Simulation summary

TiMoRu [#129] was studied in HSE12s, where its unit cell volume (6 atoms) equals 88.25 Å³. ZrSiO₄ (zirconium orthosilicate) [#14] was studied in DFT-PBEsol, where its unit cell volume (Z = 2) equals 120.5 Å³.